First-principles data

* Fr3CsBrCl3 in Amm2, no. 38: mBEEF conventional cell volume 758.8 Å³, number of formula units Z 2
* famatinite-type In3GaAs4: PBEsol unit cell volume 428.0 Å³, number of formula units Z 2
* Ba2Pt2InSnGe4 in P4mm, no. 99: MACE-MPA-0 (machine-learned potential) unit cell volume 240.4 Å³, number of atoms in the cell 10, volume per atom 24.04 Å³
* aluminum oxide in P1, no. 1: r²SCAN unit cell volume (25 atoms) 243.0 Å³, volume per atom 9.720 Å³
* PbMgSnTe3 in P3m1: PBEsol cell volume V (6 atoms) 181.4 Å³
* Bi5SbTe6 in P3m1: PET-MAD-S 1.6+D3(BJ) (machine-learned potential) unit cell volume 412.0 Å³, number of formula units Z 1, volume per atom 34.34 Å³
* Y2NiGa8 in P4/mmm, no. 123: r²SCAN unit cell volume (Z = 1) 196.4 Å³, volume per atom 17.85 Å³
* Cd5ZnSe6 in R3, no. 146: WC volume of the conventional unit cell (hexagonal axes) 987.6 Å³, number of atoms in the cell 36
* CoNiSn2 in Pmma, no. 51: r²SCAN conventional cell volume 137.0 Å³, number of formula units Z 2
* PdHg2 in P4/mmm, no. 123: PET-OMAD-S (machine-learned potential) cell volume (3 atoms) 64.70 Å³
* Rb2AcF5 in Cmcm, no. 63: r²SCAN conventional cell volume (32 atoms) 669.1 Å³
* Mo2Co3 in R-3m, no. 166: EAM (force field) unit cell volume (hexagonal axes, 15 atoms) 199.3 Å³, volume per atom 13.29 Å³
* MgZn5STe4Se in Pm, no. 6: PBEsol unit cell volume (Z = 1) 313.8 Å³
* MgCd2STe2 in I-4m2, no. 119: PBEsol unit cell volume (Z = 2) 366.3 Å³, volume per atom 30.53 Å³
* SrNiZnAl2 in I4mm: HSE06 volume of the conventional unit cell (Z = 2) 195.8 Å³
* Cd3O2S in Cc, no. 9: HSE06 unit cell volume 452.2 Å³, number of formula units Z 4, volume per atom 18.84 Å³
* RuSe2 in P42/mnm: PBEsol unit cell volume 118.7 Å³, number of atoms in the cell 6
* In3PTe2 in I4/mmm, no. 139: r²SCAN (remark: doubtful: it relaxed to a cell whose proportions differ from the given one's by over 8%) unit cell volume 333.3 Å³, number of formula units Z 2
* chromium diselenide in P-3m1, no. 164: r2SCAN+rVV10 cell volume V 60.75 Å³, number of atoms in the cell 3
* Mo4Ru in I4/m: PET-OMat-S (machine-learned potential) cell volume 154.3 Å³, number of formula units Z 2
* Pt5PdGe2Si in Amm2, no. 38: MACE-MPA-0 (machine-learned potential) cell volume V 276.6 Å³, number of formula units Z 2, volume per atom 15.37 Å³
* TiBiSe2 in P-6m2, no. 187: r²SCAN unit cell volume (Z = 1) 98.53 Å³
* Sr2WO5 in C2: mBEEF unit cell volume (Z = 2) 284.2 Å³
* Al4B6O15 in R3: r2SCAN+rVV10 volume of the unit cell (hexagonal axes, Z = 3) 727.5 Å³, volume per atom 9.700 Å³